LaAsSb (P4/nmm, No. 129)
functional: HSE12s+SOC
cell volume V (Z = 2): 162.6 Å³

Cs3La2BiSe6 (C2/m, No. 12)
functional: r2SCAN+rVV10
cell volume V (24 atoms): 839.8 Å³
volume per atom: 34.99 Å³

Cs2PdAs2 (Cmcm)
functional: DFT-PBE
cell volume V: 680.0 Å³
number of formula units Z: 4
volume per atom: 34.00 Å³

In2Ge2Te7 (Fd-3m, No. 227)
functional: MACE-MPA-0 (machine-learned potential)
cell volume V (88 atoms): 2849 Å³
volume per atom: 32.37 Å³

Tl3NbSe4 (I-43m, No. 217)
functional: SevenNet-0 (machine-learned potential)
cell volume V: 519.7 Å³
number of formula units Z: 2

TaNbAl6 (Cmmm, No. 65)
functional: DFT-r2SCAN
cell volume V: 753.5 Å³
number of formula units Z: 6
volume per atom: 15.70 Å³

dipotassium disulfide (P6_3/mmc, No. 194)
functional: DFT-PBEsol
cell volume V (8 atoms): 233.8 Å³

FeCoPt2Ni2 (P-6m2, No. 187)
functional: DFT-r2SCAN
cell volume V: 76.03 Å³
number of formula units Z: 1

Ag31(TeI)(SO4)8Te7 (P1)
functional: r2SCANh
cell volume V (Z = 1): 1364 Å³

Ag7Cu (Fmmm)
functional: PET-OMAD-S (machine-learned potential)
cell volume V (Z = 4): 512.3 Å³

SrMgZn4P4 (P-3m1, No. 164)
functional: DFT-r2SCAN
cell volume V: 188.5 Å³
number of atoms in the cell: 10
volume per atom: 18.85 Å³

ordered Mo0.75W0.25Se3 (R-3, No. 148)
functional: DFT-HSE06
cell volume V (hexagonal axes, 48 atoms): 1026 Å³
volume per atom: 21.37 Å³